Computed values

| Formula | Space group | Method | Remark | ΔH_mix relative to PdNiGeSi (Pmn21) and PtNiGeSi (Pmn21) [meV/atom] |
|---|---|---|---|---|
| PdPtNi₂Ge₂Si₂ | Pm | WC | doubtful: it includes the strain energy of another functional's geometry | -0.408 |